Computed values

DFT-r2SCAN predicts that Y6GeS4 (Cmcm) has an electrons per atom (filled shells, Y 4d) of 2.1, an electrons per atom (filled shells, Ge 4s) of 1.4, a band centre from the Fermi level (filled shells, Ge 4s) of -8.50 eV, an electrons per atom (filled shells, Ge 4p) of 3.3, a band centre from the Fermi level (filled shells, Ge 4p) of -2.28 eV and an electrons per atom (filled shells, S 3p) of 4.6.